First-principles data

F24 Ni8 Tl1 [#200], wavelength: 555, thickness: 200
functional: r2SCAN
reflectance difference between polarizations at 555 nm: 0 points